DFT results

r²SCAN + SOC run on CH3NH3AsO2·H2O (P21), electrons finished: maximum S²σ/τ at room temperature = 8.8 ×10¹⁰ W/(m K² s), maximum S²σ/τ at 600 K = 19 ×10¹⁰ W/(m K² s), maximum S²σ/τ at 900 K = 27 ×10¹⁰ W/(m K² s)
HSE06 + SOC run on RbSb₂(PO₄)(SO₄)₂ (P1̄), CB electrons finished: maximum S²σ/τ at room temperature = 6.9 ×10¹⁰ W/(m K² s), maximum S²σ/τ at 600 K = 13 ×10¹⁰ W/(m K² s), maximum S²σ/τ at 900 K = 17 ×10¹⁰ W/(m K² s)
HSE06 + SOC run on Cs₂KYF₆ (Fm3̄m), CB electrons finished: maximum S²σ/τ at room temperature = 2.9 ×10¹⁰ W/(m K² s), maximum S²σ/τ at 600 K = 8.0 ×10¹⁰ W/(m K² s), maximum S²σ/τ at 900 K = 14 ×10¹⁰ W/(m K² s)
r²SCAN + SOC run on Sr₃SeO₆ (P2₁/c), CB electrons finished: maximum PF/τ at room temperature with a Seebeck coefficient of at least 100 μV/K in magnitude = 12 ×10¹⁰ W/(m K² s)